Task: estimate the PBEsol result for BaAg2GeSSe3 in P1 (+1% uniaxial strain along [100]) (remark: doubtful: the gap is so narrow that the bands may be crossed or inverted).
Answer: computed lowest direct band-gap energy E_dir 0.085 eV

Q: What does M05 give for BeMg3S2Se2 in R3m (-1.5% biaxial strain in the (10-10) plane)?
A: The computed lowest direct band-gap energy E_dir is 4.855 eV.

Task: estimate the WC result for O2Zr in P4_2/nmc.
Answer: computed lowest direct band-gap energy E_dir 4.102 eV
As measured, O2Zr (tetragonal, P42/nmc) has a smallest direct gap of 5.87 eV (film, nanostructure, 5 nm layers in Al2O3 nanolaminate, Al2O3 absorption subtracted, optical transmission and reflection).

Q: What does HSE06@PBE give for Cl2Li5PS4 in Amm2?
A: The computed lowest direct band-gap energy E_dir is 3.878 eV.

Task: estimate the HSE06 result for HNaPRb in P3m1 (on the lattice of KNaPH).
Answer: computed lowest direct band-gap energy E_dir 2.380 eV

Task: estimate the SOGGA11 result for orthorhombic Sb2Se3 in Pnma.
Answer: computed lowest direct band-gap energy E_dir 1.033 eV
Experimentally, it has a smallest direct gap of 1.17 eV (orthorhombic, 298 K).

Q: What does r²SCAN+D3(BJ) give for C6H6N2O2Te in P-1 (at 2 GPa)?
A: The computed lowest direct band-gap energy E_dir is 2.209 eV.

Task: estimate the HSE06 result for BeHg3Te4 in I-42m.
Answer: computed lowest direct band-gap energy E_dir 0.820 eV